Computed values

Task: estimate the PBEsol+DMFT result for TaZrVN3 (space group P3).
Answer: electronic heat capacity coefficient γ 4.356 mJ/(mol K²)

Task: estimate the r2SCAN+rVV10 result for HgGa2Se2 (space group R-3m) (remark: At 298 K the displacement of Hg is too large for harmonic theory to hold).
Answer: isochoric heat capacity (50 K) 56.5 J/(mol K), isochoric heat capacity (100 K) 88.5 J/(mol K), isochoric heat capacity (200 K) 112.0 J/(mol K), isochoric heat capacity (298 K) 118.5 J/(mol K), isochoric heat capacity (600 K) 123.0 J/(mol K) and isochoric heat capacity (1000 K) 124.0 J/(mol K)

Q: What does PBEsol+DMFT give for NbNi₄P₂ (space group P4₂/mnm, no. 136)?
A: The electronic heat capacity coefficient γ is 13.230 mJ/(mol K²).

Task: estimate the r2SCAN result for EuZn₂P₂ (space group P-3m1, no. 164).
Answer: energy above hull 0.0 meV/atom, cohesive energy 3.24 eV/atom, states at Fermi level 0.13 per eV per atom, unenhanced Sommerfeld coefficient 1.60 mJ/(mol K²) and density 5.82 g/cm³

Q: What does r2SCAN give for EuCuIn4 (space group Cmcm)?
A: The energy above hull is 0.0 meV/atom, the cohesive energy is 2.98 eV/atom, the states at Fermi level is 0.34 per eV per atom, the unenhanced Sommerfeld coefficient is 4.86 mJ/(mol K²) and the density is 7.96 g/cm³.

Q: What does harmonic phonons in HSE06 (as a correction to r2SCAN's) give for TlPbZrTaO₆ (space group R3m, no. 160) (element: Zr)?
A: The ratio of the lowest phonon gap's upper edge to its lower (1 if there is no gap) by HSE06 is 1.03, the zero-point energy by HSE06 is 52.6 meV per atom, the vibrational entropy at 298 K by HSE06 is 269 J/(mol K), the harmonic heat capacity at 298 K by HSE06 is 207 J/(mol K), the mean frequency of Zr's vibrations by HSE06 is 213 cm⁻¹ and the mean force constant of Zr by HSE06 is 292 N/m.

Q: What does PBEsol+DMFT give for Sc₃PdSn₂ (space group P4/mmm, no. 123)?
A: The electronic heat capacity coefficient γ is 8.610 mJ/(mol K²).

Task: estimate the PBEsol+DMFT result for DyRu₂Si₂ (space group Fmmm, no. 69).
Answer: electronic heat capacity coefficient γ 5.695 mJ/(mol K²)